DFT results

Task: estimate the r²SCAN+rVV10 result for amorphous Al0.66Zr0.34O1.67 (remark: a learned potential made the glass).
Answer: electronic dielectric constant 3.50 and static dielectric constant 12.9